DFT results

| Crystal | Symmetry | Method | Result |
|---|---|---|---|
| Ba3CoC4 | C2/m | r2SCAN+rVV10 | unit-cell volume 327.5 Å³; number of atoms in the cell 16; volume per atom 20.47 Å³ |
| ZrPtAg2 | Cmcm | MACE-MPA-0 (machine-learned potential) | volume of the conventional unit cell 290.9 Å³; number of atoms in the cell 16 |
| Sr2AgGe | Amm2 | r2SCAN+rVV10 | volume of the unit cell 241.3 Å³; number of atoms in the cell 8 |
| TaVN2 | P-6m2 | PET-OMAD-S (machine-learned potential) | unit cell volume (4 atoms) 38.35 Å³; volume per atom 9.589 Å³ |
| InCu | P6_3/mmc | rev-vdW-DF2 | unit cell volume (Z = 2) 77.18 Å³ |
| Ba4Cd2As3P | Cm | r²SCAN | cell volume (20 atoms) 647.7 Å³ |
| C3H8ClNO4 | P2_1/c | rVV10 | volume of the conventional unit cell (Z = 4) 613.9 Å³ |
| Hf3ZrN3 | R3m | GGA-PBEsol | conventional cell volume (hexagonal axes, Z = 3) 275.8 Å³; volume per atom 13.13 Å³ |
| Y2Pb | P4/nmm | r²SCAN | unit-cell volume 178.8 Å³; number of formula units Z 2 |
| NaCa2AlS4 | I-42m | vdW-DF3-opt2 | conventional cell volume (16 atoms) 399.3 Å³ |
| Pd5Ni7 | Cmmm | PET-OMat-S (machine-learned potential) | cell volume V (24 atoms) 307.8 Å³ |
| Cd7S2Se2Te3 | C2/m | GGA-PBEsol | unit cell volume 660.4 Å³; number of formula units Z 2; volume per atom 23.59 Å³ |
| Au2Na | Fd-3m | r²SCAN | unit cell volume (Z = 8) 483.9 Å³; volume per atom 20.16 Å³ |
| Hg4Se3Te | R3m | r²SCAN | cell volume V (hexagonal axes) 744.0 Å³; number of formula units Z 3 |
| GaScO3 | R3c | PET-OMat-S+D3(BJ) (machine-learned potential) | unit cell volume (hexagonal axes, 30 atoms) 323.9 Å³; volume per atom 10.80 Å³ |
| BaAg2SnSe4 | I222 | r2SCAN+rVV10 | cell volume V (16 atoms) 444.6 Å³ |